{"formula": "In4GaSn", "sg": "P4/mmm", "xc": "r2SCAN", "density of states at the Fermi energy including spin-orbit interaction [per eV per atom]": 0.44}